Calculated properties

According to r2SCAN+rVV10, amorphous Ti68Zr32 oxide (remark: a learned potential made the glass; this method failed its lab check; its conductivities tend to be low) has a Allen-Feldman thermal conductivity (600 K) of 1.31 W/(m K).
According to r2SCAN+rVV10, non-crystalline Si–Zn–O (24.5 at.% Si, 13.2 at.% Zn and 62.3 at.% O) (remark: a learned potential made the glass; this method failed its lab check; its conductivities tend to be low) has a Allen-Feldman thermal conductivity (600 K) of 0.865 W/(m K).
According to r2SCAN+U, NiInGaF6 (space group P312) has an isochoric specific heat at 298 K of 0.536 J/(g K).
According to r2SCAN shifted to the HSE06 gap, orthorhombic RbPbIF₂ (space group Cmcm, no. 63) has a refractive index at long wavelengths of 1.89, an electronic permittivity of 3.56, a refractive index at 589 nm of 1.94, a birefringence at long wavelengths of 0.043, a birefringence at 589 nm of 0.049 and a Abbe number of 21.